First-principles data

Compound & Space group & Functional & Result \\
\hline
PdSe$_{2}$ (palladium diselenide) & Pnnm & rVV10 & conventional cell volume 130.8 Å³; number of formula units Z 2 \\
ZnHf$_{4}$InC$_{2}$ & P$\bar{6}$m2 & SevenNet-0 (machine-learned potential) & conventional cell volume (8 atoms) 138.1 Å³; volume per atom 17.26 Å³ \\
Sn3TeSe5 & P31m & PET-MAD-S 1.6 (machine-learned potential) & conventional cell volume 262.0 Å³; number of formula units Z 1 \\
TaMn2 & P63/mmc & r²SCAN & conventional cell volume 171.0 Å³; number of atoms in the cell 12 \\
HfSn$_{3}$Zr$_{4}$N$_{2}$ & Fmmm & HSE03 & conventional cell volume 774.6 Å³; number of atoms in the cell 40; volume per atom 19.37 Å³ \\
CrMo$_{2}$F$_{9}$ & Cmcm & r2SCAN+U & conventional cell volume 766.6 Å³; number of atoms in the cell 48 \\
MgSc2SnN4 & I-42m & r2SCAN+D3(BJ) & conventional cell volume (Z = 2) 225.5 Å³; volume per atom 14.10 Å³ \\
NbMo$_{3}$ & P4$_{2}$/mmc & vdW-DF3-opt2 & conventional cell volume (Z = 2) 130.2 Å³; volume per atom 16.28 Å³ \\
DyNiGe2 & Immm & r²SCAN & conventional cell volume 556.8 Å³; number of atoms in the cell 32 \\
antifluorite dilithium selenide & Fm$\bar{3}$m & r2SCAN+D3(BJ) & conventional cell volume (Z = 4) 210.4 Å³ \\
Y$_{3}$Cu$_{2}$Al & P4/mmm & PBEsol & conventional cell volume 125.9 Å³; number of formula units Z 1; volume per atom 20.98 Å³ \\
As4N6O & Pnnm & r2SCAN+D4 & conventional cell volume 347.3 Å³; number of atoms in the cell 22 \\